First-principles data

[r2SCAN with the RPA's correction] 211 MAX phase vanadium aluminium carbide, neutral C-site vacancy (v_C): RPA-corrected E_f(V_C) = 2.10 eV